Calculated properties

Crystal & Space group & Functional & Remark & Result \\
\hline
Zr2V2WRe & C2/m & GGA-PBEsol & - & cell volume 201.4 Å³; number of atoms in the cell 12 \\
NaTlPb2I6 & R3 & r2SCAN+rVV10 & - & volume of the unit cell (hexagonal axes) 1282 Å³; number of formula units Z 3 \\
ZrTiSe4 & C2/m & r2SCAN meta-GGA & - & conventional cell volume 606.5 Å³; number of formula units Z 4 \\
2H-gallium phosphide & - & DFT-LDA & - & cell volume (Z = 2) 78.13 Å³ \\
Ruddlesden–Popper Li2SrTa2O7 & I4/mmm & r2SCAN+rVV10 & - & unit cell volume 279.4 Å³; number of formula units Z 2 \\
La2OSe2 & P21/c & r2SCAN+rVV10 & - & unit cell volume 489.2 Å³; number of atoms in the cell 20 \\
Li2Cd2O3 & C2/m & r2SCAN meta-GGA & - & unit-cell volume (14 atoms) 165.1 Å³ \\
Sn2Sb2Se5 & Cm & r2SCAN meta-GGA & - & conventional cell volume 518.8 Å³; number of formula units Z 2 \\
Mn2CrSi & I4/mmm & GGA-PBEsol & doubtful & cell volume V 175.8 Å³; number of formula units Z 4 \\
Ba3LaAs2 & Immm & GGA-PBEsol & - & volume of the unit cell 402.0 Å³; number of atoms in the cell 12; volume per atom 33.50 Å³ \\
CsPdBr3 & Pm-3m & optB86b-vdW & - & unit cell volume 144.3 Å³; number of formula units Z 1 \\
Pb10SSeTe8 & C2/m & GGA-PBEsol & - & volume of the unit cell (40 atoms) 1280 Å³ \\